P6_3mc lead iodide (0001) [4H polytype] with a P6_3/mmc carbon (0001) overlayer by r²SCAN+rVV10 => shortest distance across 3.68 Å, interface dipole -0.11 eV
P6_3/mmc boron nitride (0001) with an I4/mcm copper dialuminide (110) overlayer by r²SCAN+rVV10 => shortest distance across 3.07 Å, interface dipole 0.915 eV
Fd-3m MgAl2O4(100) on F-43m InP(100), fit 2 by r²SCAN+rVV10 => shortest distance across 2.14 Å
F-43m VFeSb (100) with a P6_3/mmc AuSn (10-10) overlayer by r²SCAN+rVV10 => shortest distance across 2.61 Å, interface dipole 0.61 eV
C2/c strontium dialuminate (001) with a Fm-3m platinum (110) overlayer by r²SCAN+rVV10 => shortest distance across 2.00 Å, interface dipole 0.252 eV
P4/nmm calcium hydride iodide (001) with a Pm-3n Nb3Pt (100) overlayer by r²SCAN+rVV10 => shortest distance across 2.98 Å, interface dipole 1.10 eV
Pn-3m cuprous oxide (110) with a Fm-3m lead sulfide (110) overlayer by r²SCAN+rVV10 => shortest distance across 2.12 Å
R3m germanium telluride (11-20) with a P-3m1 discandium carbide (0001) overlayer by r²SCAN+rVV10 => shortest distance across 2.69 Å, interface dipole 0.13 eV